Calculated properties

We ran HSE06 hybrid DFT on cubic Fr2TlYF6 (Fm-3m) and found that its computed band gap is 5.95 eV.
We ran DSH on Lu2BiSbO6 (R3) and found that its computed band gap is 5.43 eV.
When hexagonal zirconium monoxide (ZrO) (P-62m) (in the unit cell of TiO) is calculated with HSE03, the computed band gap is 0.00 eV.
We ran MN15-L on monoclinic Cd2HgSeTe2 (Cm) (+3.38% shear deformation between [001] and [010]) and found that its computed band gap is 0.42 eV.
We ran r2SCAN meta-GGA on monoclinic Mn3CoNi2 (C2/m) and found that its computed band gap is 0.00 eV.
We ran HISS+SOC on a slab cut parallel to the (001) plane of zirconium disulfide (ZrS2) (thickness ≈ 13 Å, O substituted for the outermost S) and found that its computed band gap is 1.73 eV.
When tetragonal BaMg2PtAu (I4mm) is calculated with HSE06 hybrid DFT, the computed band gap is 0.00 eV.
We ran HSE06 hybrid DFT on orthorhombic potassium niobate (KNbO3) (Amm2) (biaxial ε∥ = -2.4%, (001) plane) and found that its computed band gap is 3.51 eV.
When rhombohedral ordered K0.5Na0.5BaBr3 (R3) is calculated with HSE06 hybrid DFT, the computed band gap is 5.70 eV.
When Hf2ZrO (Pnna) is calculated with HSE06 hybrid DFT, the computed band gap is 0.00 eV.
We ran HSE06 hybrid DFT on orthorhombic Ca3GaAs3 (Pnma) and found that its computed band gap is 1.03 eV.
We ran v2-sregTM on orthorhombic Zr6MnAu (Pmmm) and found that its computed band gap is 0.00 eV.